Calculated properties

Crystal, Symmetry, Method, Result
Au7Sn5, P-1, r²SCAN, unit cell volume (Z = 1) 266.0 Å³; volume per atom 22.17 Å³
cubic Th₃ZrNi₄Sn₄, P-43m, r2SCAN+rVV10, unit cell volume 266.8 Å³; number of atoms in the cell 12
orthorhombic SnGeTe₂, Pmn2₁, rev-vdW-DF2, conventional cell volume 240.9 Å³; number of formula units Z 2; volume per atom 30.11 Å³
tetragonal HfIrAg₂, P4/mmm, rev-vdW-DF2, conventional cell volume 68.45 Å³; number of atoms in the cell 4
orthorhombic MoGaO₄, Cmmm, HSE, volume of the unit cell (Z = 2) 124.0 Å³
orthorhombic BaAl₂O₄, Ama2, r²SCAN, cell volume 415.5 Å³; number of formula units Z 4
Na2GeRuO6, C2/c, r²SCAN, cell volume V 474.8 Å³; number of atoms in the cell 40
rhombohedral Ag₃NbSeTe₃, R3m, r²SCAN, unit cell volume (hexagonal axes) 771.5 Å³; number of atoms in the cell 24; volume per atom 32.14 Å³
ScMoO3, Pnma, r²SCAN, cell volume (20 atoms) 222.0 Å³
cubic RbO, Fm-3m, DFT-LDA, cell volume (8 atoms) 157.9 Å³
cubic SrSnO₃, Pm-3m, GGA-PBEsol, unit-cell volume 66.69 Å³; number of formula units Z 1
karrooite (MgTi₂O₅), Cmcm, GGA-PBEsol, unit-cell volume (32 atoms) 365.2 Å³
orthorhombic Mg₂MnHf₃Ir₆, Immm, HSE, cell volume (Z = 2) 381.6 Å³
monoclinic PbCO₂Cl, C2/m, r²SCAN, unit cell volume 330.0 Å³; number of formula units Z 4; volume per atom 16.50 Å³
rock-salt CdO, -, GGA-PBEsol, unit cell volume 104.3 Å³; number of formula units Z 4; volume per atom 13.04 Å³
Cs₂AgSbCl₆ double perovskite, Fm-3m, PET-OMAD-S (machine-learned potential), cell volume V (40 atoms) 1182 Å³; volume per atom 29.55 Å³